ZrTiCl5F (I4mm, no. 107) by PBEsol (remark: not the ground state) -> volume of the unit cell (Z = 2) 425.3 Å³
CaBe(BH4)4 (P-4, no. 81) by r2SCAN+rVV10 -> cell volume V 178.6 Å³, number of formula units Z 1
CdZnSi2As4 (I-4) by r²SCAN -> volume of the unit cell 363.0 Å³, number of formula units Z 2
thortveitite-type indium disilicate by vdW-DF3-opt1 -> unit cell volume 264.7 Å³, number of atoms in the cell 22
Na2SrZnAs2 (Pmc2_1, no. 26) by r²SCAN -> cell volume V 281.3 Å³, number of formula units Z 2
VMoSb4 (Cm, no. 8) by OFR2 -> conventional cell volume 249.8 Å³, number of formula units Z 2
lithium orthotantalate (C2/m, no. 12) by r2SCAN+rVV10 -> unit cell volume (32 atoms) 339.2 Å³
Ag8Pb (I4/mmm, no. 139) by r²SCAN -> unit cell volume (18 atoms) 332.5 Å³
Zr4CN3 (P3m1, no. 156) by r²SCAN -> unit cell volume 98.64 Å³, number of formula units Z 1
RuNbO4 (C2/m, no. 12) by r²SCAN -> cell volume 267.8 Å³, number of atoms in the cell 24, volume per atom 11.16 Å³
hcp Ag (P63/mmc) by AM05 -> conventional cell volume 33.34 Å³, number of atoms in the cell 2
Mg4In3Cd (P4/mmm, no. 123) by PBEsol -> unit cell volume 174.5 Å³, number of atoms in the cell 8, volume per atom 21.81 Å³